formula & symmetry & method & energy above hull (E$_{hull}$) [meV/atom] & atomization energy per atom [eV per atom] & ρ [g/cc] \\
\hline
TiHSeCl & R3m & r²SCAN+rVV10 & 21 & 4.04 & 4.31 \\
MgLi$_2$H$_4$ & #55 & DFT (r2SCAN) & 20 & 2.39 & 1.07 \\